formula  symmetry  method  result
Au4Al  P213  MACE-MPA-0 (machine-learned potential)  cell volume (Z = 4) 349.8 Å³
Ir$_{3}$PrB$_{2}$  #191  r2SCAN  unit cell volume (Z = 1) 82.68 Å³
Ga$_{2}$InAgLa  #5  HSE06  unit cell volume 223.5 Å³; number of atoms in the cell 10
tetragonal CsZn4PAs2  P4/mmm, #123  r2SCAN  unit cell volume (8 atoms) 180.5 Å³
CaRuAl2  P4/mmm  PET-OMAD-S (machine-learned potential)  cell volume (Z = 1) 71.02 Å³
SbNbO4  P21/c  SevenNet-l3i5+D3(BJ) (machine-learned potential)  conventional cell volume (24 atoms) 333.3 Å³
Nb$_{4}$CSb$_{2}$P  #164  PBEsol  unit cell volume (8 atoms) 135.8 Å³
Ga$_{2}$AuZr  #123  PBEsol  unit cell volume (Z = 1) 68.33 Å³
Sn$_{7}$SiC$_{4}$Ge$_{4}$  #8  r2SCAN  unit cell volume 665.5 Å³; number of atoms in the cell 32
YPbF$_{5}$  #15  r2SCAN  cell volume V (28 atoms) 392.0 Å³
Au5Si  P-62m  r2SCAN  unit-cell volume (6 atoms) 102.8 Å³; volume per atom 17.14 Å³
Sn$_{3}$Rh$_{4}$NiSr$_{2}$  #115  r2SCAN  cell volume (10 atoms) 210.0 Å³
AuNbTiZr  #99  PET-OMat-S (machine-learned potential)  unit cell volume 75.05 Å³; number of formula units Z 1
LuAg4  I4/m  PET-OMAD-S (machine-learned potential)  unit-cell volume (10 atoms) 183.0 Å³
SnCuTh  #194  r²SCAN+rVV10  conventional cell volume (6 atoms) 140.9 Å³
MgCu2SiS2Se2  Fmm2  r2SCAN  volume of the conventional unit cell 645.3 Å³; number of formula units Z 4; volume per atom 20.16 Å³
ZnSr$_{3}$  #123  PET-OMAD-S (machine-learned potential)  unit cell volume (4 atoms) 157.9 Å³
Sn$_{7}$C  #6  optB88-vdW  unit cell volume 244.4 Å³; number of formula units Z 1; volume per atom 30.55 Å³
SnHg2Zn2Se5  R3m  PBEsol  volume of the conventional unit cell (hexagonal axes) 818.2 Å³; number of atoms in the cell 30
Sn2GeSe6  R-3  rev-vdW-DF2  cell volume (hexagonal axes) 677.0 Å³; number of atoms in the cell 27; volume per atom 25.07 Å³
In$_{2}$CTe  #166  PBE  unit-cell volume (hexagonal axes, 12 atoms) 251.3 Å³
Cu2MgSnS4  P-42m  r2SCAN  unit cell volume 164.6 Å³; number of atoms in the cell 8
SnC  P63mc  LDA  unit cell volume (Z = 4) 126.6 Å³
Cd4HgS4Se  Cm  HSE06  unit cell volume 524.9 Å³; number of formula units Z 2
Mn$_{2}$Pb$_{2}$O$_{5}$  #62  r²SCAN+U  cell volume 482.0 Å³; number of formula units Z 4; volume per atom 13.39 Å³
GaIn$_{2}$Sb$_{3}$  #156  PBE  unit cell volume (6 atoms) 206.2 Å³
B2NP  P3m1  PBEsol  conventional cell volume (12 atoms) 103.5 Å³; volume per atom 8.623 Å³
Cd$_{6}$As$_{3}$Sb  #166  LDA  volume of the conventional unit cell (hexagonal axes) 777.0 Å³; number of formula units Z 3
ScCu4Cd  F-43m  PBEsol  volume of the conventional unit cell 335.6 Å³; number of atoms in the cell 24
Ag$_{7}$GeS$_{6}$  #198  r2SCAN  unit cell volume 1144 Å³; number of formula units Z 4
wurtzite BP  -  GFN1-xTB (tight binding)  cell volume (Z = 2) 47.93 Å³
DyNaSSe  #160  PBEsol  conventional cell volume (hexagonal axes) 281.3 Å³; number of atoms in the cell 12